Computed values

Formula; Space group; Case; Functional; Remark; S at carrier concentration 1e+18 cm⁻³ and T = 900 K [μV K⁻¹]; S at carrier concentration 1e+19 cm⁻³ and T = 900 K [μV K⁻¹]; S at carrier concentration 1e+20 cm⁻³ and T = 900 K [μV K⁻¹]; S at carrier concentration 1e+21 cm⁻³ and T = 900 K [μV K⁻¹]
Tl2HgSnSe4 (thallium mercury tin selenide); No. 121; holes in the valence band; r2SCAN + SOC; The undoped crystal's own electrons and holes change the coefficient by 10 μV/K or more up to 10¹⁹ per cm³ at 900 K, and the second set's often at heavier doping and lower temperature too. Those values hang on the gap, and on giving electrons and holes the same relaxation time. r2SCAN usually makes a gap too narrow. HSE06 gives these bands a gap of 0.91 eV; 171; 356; 180; 56
ScAuSi (scandium gold silicide); No. 187; n-type conduction; r2SCAN + SOC; The undoped crystal's own electrons and holes change the coefficient by 10 μV/K or more up to 10²¹ per cm³ at 300 K, up to 10²¹ at 600 K and up to 10²¹ at 900 K, and the second set's often at heavier doping and lower temperature too. Those values, of which some even have their sign reversed, hang on the overlap, and on giving electrons and holes the same relaxation time. r2SCAN can close a real gap. HSE06 gives these bands no gap; 10; 10; 7; -18